{"compound": "ScSeCl", "space_group": "Pmmn", "method": "HSE06+D3", "maximum zone-centre vibrational frequency of the computational cell [cm^-1]": 328.0}